Calculated properties

When YZr₃ in Cmcm, #63 is calculated with r²SCAN, the absorption of a small sphere in water (400 to 700 nm) is 13 μm²/μm³ and the absorption of a small sphere in water (700 to 1350 nm) is 4.2 μm²/μm³. When NaBaRhH₆ in F4̄3m, #216 is calculated with r²SCAN, the elastic constant (C11) is 62.8 GPa, the elastic constant (C12) is 20.7 GPa and the elastic constant (C44) is 12.7 GPa. We ran r²SCAN on YGa₆AlN₈ in P4̄2m, #111 and found that its lowest optical phonon at the zone centre (negative if imaginary) is 119.8 cm⁻¹, its mean lattice thermal conductivity at 300 K is 38.44 W/(m K), its lattice thermal conductivity across the c axis at 300 K is 42.64 W/(m K), its lattice thermal conductivity along the c axis at 300 K is 30.04 W/(m K) and its mean lattice thermal conductivity at 300 K with a single isotope of each element is 40.14 W/(m K). When Si7C in P-43m is calculated with r2SCAN, at 300 K with vibrations, the volume at 300 K with vibrations by r2SCAN is 17.41 Å³ per atom. We ran r²SCAN on CaMgSe₂ in R3m, #160 and found that its electron effective mass is 0.89 electron masses. We ran r²SCAN on Au₅Zn in P4/mmm, #123 and found that its mean interband ε2 from 800 to 2500 nm is 24. When La₃RhIrPdSn₃ in P6̄, #174 is calculated with r²SCAN, the plasma frequency is 2.78 eV, the rms Fermi velocity is 3.61 ×10⁵ m/s, the resistivity times mean free path is 24.8 ×10⁻¹⁶ Ω m², the lowest plasma frequency is 2.61 eV, the highest plasma frequency is 3.11 eV and the resistivity times mean free path along best axis is 17.7 ×10⁻¹⁶ Ω m². We ran r²SCAN on Sr2SiN2 in Cmce and found that its plasma frequency is 1.04 eV, its rms Fermi velocity is 3.95 ×10⁵ m/s, its resistivity times mean free path is 199 ×10⁻¹⁶ Ω m², its lowest plasma frequency is 0.25 eV, its highest plasma frequency is 1.65 eV and its resistivity times mean free path along best axis is 84.1 ×10⁻¹⁶ Ω m². We ran r²SCAN on HfNb₃C₂As₂ in P3m1, #156 and found that its states at Fermi level with spin-orbit coupling is 0.24 per eV per atom. When Ta₂MoN₃ in Pmc2₁, #26 is calculated with PBEsol, the lowest optical phonon at the zone centre (negative if imaginary) is 91.49 cm⁻¹. When Hf₅Rh₆In in Immm, #71 is calculated with r²SCAN, the states at the Fermi level per eV per atom of its element (Hf 5d) is 0.60, the states at the Fermi level per eV per atom of its element (Rh 4d) is 0.47, the states at the Fermi level per eV per atom of its element (In 5s) is 0.054 and the states at the Fermi level per eV per atom of its element (In 5p) is 0.31. We ran r2SCAN+rVV10 with HSE06 band edges on I on Se's site in GeAsSe in C2/m (remark: further charges may be stable) and found that its emission width at 300 K (hole capture at charge 0) is 0.21 eV. We ran r²SCAN on SrCu2O4 in I41/a (at 600 K) and found that its lattice thermal conductivity is 6.9 W/(m K), its isotopically pure lattice thermal conductivity is 6.9 W/(m K), its lattice thermal conductivity in 100 nm grains is 4.9 W/(m K), its lattice thermal diffusivity is 2.1 mm²/s, its isochoric heat capacity is 3.21 MJ/(m³ K) and its heat capacity weighted anharmonic linewidth percent of frequency is 2.7. When BeZn2STe2 in P63mc (+3% biaxial strain in the (11-20) plane) is calculated with PBEsol, the energy relative to the unstrained cell is 15.49 meV/atom and the mean in-plane stress, positive in tension is 3.502 GPa. When Sc₅NbN₆ in C2/m, #12 is calculated with r²SCAN, the width of hyperbolic range is 0.00 eV and the mean interband ε2 from 800 to 2500 nm is 3.3. When AlNbO₄ in Cmmm, #65 (+2% biaxial strain in the (100) plane) is calculated with MACE-MPA-0+D3(BJ) (machine-learned potential), the volume is 10.9 Å³ per atom. We ran PBEsol on MgRuNi2C in P4/mmm and found that its volume is 11.4 Å³ per atom. We ran r2SCAN+rVV10 on TlScTe₂ in R3̄m, #166 (at 300 K) and found that its frequency below which heat is carried (50%) is 27 cm-1 and its frequency below which heat is carried (90%) is 180 cm-1. We ran r²SCAN on Pt₂AlSn₄ in R3̄m, #166 and found that its field gradient Vzz (Al) is -4.54 ×10²¹ V/m², its field gradient's asymmetry (Al) is 0.00, its quadrupole coupling size (Al) is 16.1 MHz and its highest NQR line (Al) is 4.83 MHz. We ran HSE06 on GeN2I2 in C2/m and found that its computed least direct gap is 3.22 eV, its computed band gap with spin-orbit coupling is 2.67 eV and its computed least direct gap with spin-orbit coupling is 3.07 eV. We ran PBEsol, quasi-harmonic to first order on TbReCo in Imma, #74 and found that its mean linear thermal expansion at 300 K by PBEsol is 6.9 10⁻⁶/K, its mean linear thermal expansion from 300 to 1000 K by PBEsol is 7.0 10⁻⁶/K, its mean Grüneisen parameter at 300 K by PBEsol is 1.36 and its thermal pressure coefficient at 300 K by PBEsol is 3.38 MPa/K. We ran a learned potential on amorphous Si39Ta38Al17Y6 oxynitride with 17% N and found that its density is 4.780 g/cm³, its number density is 70.128 atoms/nm³ and its mean coordination of the cations is 4.663. When ScGaO3 in C2/c is calculated with r²SCAN, the hole mass (at 27° from a) is 1.2 m_e, the hole mass (at 27° from the normal to the ab plane) is 4.5 m_e and the hole mass (along b) is 5.1 m_e. When HgBiAs in R3m is calculated with r2SCAN+rVV10, the magnetic moment is 0.00 μB per atom.